DFT results

r2SCAN+rVV10, averaged at 300 K gives orthorhombic SnIBr (tin(II) bromide iodide) [Pnma, #62] a mean hole effective mass mh* of 1.298 mₑ.
r2SCAN+rVV10 predicts that cubic perovskite potassium trifluoromanganate [Pm-3m, #221] has a formation energy per atom of -3.0 eV per atom.
r²SCAN gives Th(SO4)(SeO4) [I-4m2] a shear modulus G of 27 GPa and an elastic modulus (E) of 73 GPa.
r²SCAN gives triclinic rubidium iodide RbI2 [P-1, #2] a formation energy per atom of -1.1 eV per atom.